Within DFT (r2SCAN), PtTe2 (space group P-3m1) (+1% uniaxial strain along [11-20]) is found to have a mean transverse strain ε_trans of -0.489 %.
akimotoite (MgSiO3) (space group R-3) (uniaxially strained by -0.75% along [1-100]) was studied in DFT (r2SCAN), where its mean transverse strain ε_trans equals 0.180 %.
Within DFT (r2SCAN), Sc2Co3Ga (space group R-3m) (uniaxially strained by -1% along [1-100]) is found to have a mean transverse strain ε_trans of 0.297 %.
Within DFT (r2SCAN), Zr4Ru2NiGa (space group R-3m) (+0.8% uniaxial strain along [0001]) is found to have a mean transverse strain ε_trans of -0.302 %.